Computed values

crystal; space group; theory; result
hexagonal MnFe3; P-6m2; SevenNet-0 (machine-learned potential); conventional cell volume (Z = 1) 43.08 Å³
orthorhombic TaCO4; Cmmm; r²SCAN+D4; "conventional cell volume 364.1 Å³; number of atoms in the cell 24"
Au2Ag; I4/mmm; DFT-r2SCAN; "conventional cell volume (6 atoms) 105.6 Å³; volume per atom 17.60 Å³"
Pd5HgS; P4/mmm; DFT-r2SCAN; "conventional cell volume 111.0 Å³; number of formula units Z 1"
hexagonal Zr3Si5; P-62m; MACE-MPA-0 (machine-learned potential); "conventional cell volume (Z = 1) 133.6 Å³; volume per atom 16.70 Å³"
orthorhombic Cu2ClI; Pmc21; SevenNet-l3i5 (machine-learned potential); "conventional cell volume (8 atoms) 190.4 Å³; volume per atom 23.81 Å³"
orthorhombic AlYGaSn; Pmmm; DFT-r2SCAN; conventional cell volume (Z = 1) 85.77 Å³
orthorhombic Zr2HfN; Immm; PET-MAD-S 1.6 (machine-learned potential); "conventional cell volume (8 atoms) 145.3 Å³; volume per atom 18.16 Å³"
trigonal Sc3P2S; P-3m1; DFT-r2SCAN; "conventional cell volume 110.9 Å³; number of formula units Z 1"
In2Al5P3As4; R3m; DFT-PBEsol; "conventional cell volume (hexagonal axes) 974.2 Å³; number of formula units Z 3"
trigonal K2Ni2CoF9; P3m1; r²SCAN+U; "conventional cell volume 185.4 Å³; number of atoms in the cell 14"
Ga3Nb3N8; Pm; PET-MAD-S 1.6 (machine-learned potential); conventional cell volume (Z = 1) 194.4 Å³
rhombohedral LiAmSe2; R-3m; DFT-r2SCAN; "conventional cell volume (hexagonal axes) 290.2 Å³; number of atoms in the cell 12"
Pb6S5Se; C2/m; DFT-HSE06; "conventional cell volume 649.0 Å³; number of formula units Z 2; volume per atom 27.04 Å³"
Ti2GeO6; C222; rigid-ion Morse (force field); "conventional cell volume 332.5 Å³; number of formula units Z 2; volume per atom 18.47 Å³"
rhombohedral magnesium nitride chloride; R-3m; DFT-r2SCAN; "conventional cell volume (hexagonal axes) 167.4 Å³; number of formula units Z 3"
orthorhombic ZrTaMo; Cmmm; SevenNet-l3i5 (machine-learned potential); conventional cell volume (12 atoms) 225.4 Å³
IrP2; P21/c; SevenNet-l3i5 (machine-learned potential); "conventional cell volume 185.6 Å³; number of atoms in the cell 12"
trigonal InGa3PSb3; P3m1; r²SCAN+rVV10; "conventional cell volume 222.1 Å³; number of formula units Z 1"
HfCoGe2; P4/nmm; WC; "conventional cell volume 124.3 Å³; number of atoms in the cell 8"
monoclinic In3Ga2As4Sb; Cm; DFT-PBEsol; "conventional cell volume (20 atoms) 544.4 Å³; volume per atom 27.22 Å³"
triclinic Ir2SnGeSe8; P-1; rVV10; "conventional cell volume 283.3 Å³; number of formula units Z 1; volume per atom 23.61 Å³"
CdAlPS; R3m; DFT-r2SCAN; conventional cell volume (hexagonal axes, Z = 3) 269.8 Å³
Ca3SnSe4; P4/mmm; DFT-PBEsol; conventional cell volume (8 atoms) 205.6 Å³
Ge2SnSiP4; I-4; PET-OMAD-S (machine-learned potential); conventional cell volume (16 atoms) 327.5 Å³
orthorhombic YAgCuIn; Imm2; DFT-r2SCAN; conventional cell volume (8 atoms) 156.5 Å³
orthorhombic WCoNi6; Fmmm; DFT-r2SCAN; conventional cell volume (32 atoms) 355.5 Å³
monoclinic ScSbO4; P21/c; MACE-MPA-0 (machine-learned potential); "conventional cell volume (Z = 2) 146.7 Å³; volume per atom 12.23 Å³"
tetragonal CuNiPt6; I4/mmm; EAM (force field); conventional cell volume (16 atoms) 222.4 Å³
CsCl-type TlI; Pm-3m; rev-vdW-DF2; "conventional cell volume (2 atoms) 74.13 Å³; volume per atom 37.07 Å³"
cubic CaPdSb; F-43m; DFT-r2SCAN; "conventional cell volume 290.3 Å³; number of atoms in the cell 12"
tetragonal Rb4SnPb3Br12; I4/m; DFT-r2SCAN; "conventional cell volume 1555 Å³; number of formula units Z 2; volume per atom 38.88 Å³"